Calculations on K2LiAsS4 [Fddd] with r²SCAN+rVV10 yield a Vzz at the S nucleus of 21.5 ×10²¹ V/m², an asymmetry parameter η of the S EFG tensor of 0.04, a magnitude of e²qQ/h at the S site of 36.0 MHz and a highest-frequency S NQR line of 18.0 MHz.
Calculations on ZrHfCN [Pmma, orthorhombic] with r2SCAN meta-GGA yield an electron-phonon interaction constant lambda of 0.989 and an electron mean free path at 300 K of 3.562 nm.
Calculations on AlBaLiAs2 [C2/m, monoclinic] with r2SCAN meta-GGA yield a conduction-band effective mass of 0.37 m₀.
Calculations on MoZnSb [I4mm] with r2SCAN meta-GGA yield an intrinsic resistivity at 300 K of 68.3 μΩ-cm.
Calculations on hole-type charge carriers in ordered Ga0.5Al0.5F3 [R-3, rhombohedral] with r²SCAN + spin-orbit coupling (remark: The holes are so heavy that they may hop rather than move in bands, which the calculation assumes) yield a thermopower at 900 K for a doping level of 1e+18 cm⁻³ of 926 μV/K, a thermopower at 900 K for a doping level of 1e+19 cm⁻³ of 728 μV/K, a thermopower at 900 K for a doping level of 1e+20 cm⁻³ of 529 μV/K and a thermopower at 900 K for a doping level of 1e+21 cm⁻³ of 331 μV/K.
Calculations on AlNaPH [P6_3mc, hexagonal] (at a pressure of 10 GPa) with r2SCAN meta-GGA yield a lowest optical phonon frequency at Γ (imaginary shown as negative) of 118.9 cm^-1, a mean electronic dielectric constant ε∞ of 5.613, a static refractive index n(0) averaged over directions of 2.369 and a birefringence (ne − no) of -0.325.
With r2SCAN meta-GGA, we obtain for Ga2GeSe [I-42d, tetragonal] an average linear TEC at T = 1000 K of 9.6 ppm/°C and an average linear TEC at T = 1300 K of 9.6 ppm/°C.
Calculations on InCu2Tb2 [P4/mbm, tetragonal] with r2SCAN meta-GGA yield a G of 31.9 GPa, a Young's modulus of 84.2 GPa, a transverse contraction ratio of 0.32, a ρ of 8.84 g/cm^3, a bulk modulus B of 78.1 GPa and a universal anisotropic index of 0.36.